We ran r²SCAN on HgAu$_2$SnTe$_3$S (001) (No. 8) (remark: on the second side of (001), next to Au) and found that its E$_a$(H$_2$(g) dissociative adsorption, r2SCAN) is 0.984 eV, its r²SCAN co-adsorption energy of adjacent H$_2$ fragments is 0.77 eV and its r2SCAN transition-state energy for H$_2$ dissociation is 0.98 eV.